DFT results

Formula & Symmetry & Method & Perceptual lightness L* & CIELAB a* (+ red, − green) & b* coordinate in CIELAB colour space & C* \\
\hline
AgGa4 & Cmcm & r2SCAN & 89 & -1 & -3 & 3 \\